## Ni2FeTi (No. 123), kelvin: 600
PBEsol+DMFT at 600 K results
magnetic ions' share of the states at the poorer edge of the gap by DMFT, taken as 0 if there is no gap or a wide band sets it: 0.0 %

## RuZrH (No. 123)
GGA-PBE results
volume: 13 Å³ per atom

## NaRbO (No. 129)
r2SCAN meta-GGA results
density: 3.88 g/cm³
energy above competing phases: -6 meV/atom
cohesive energy: 2.77 eV/atom

## AlNiCuTi (No. 99)
GGA-PBE results
formation energy: -0.4 eV per atom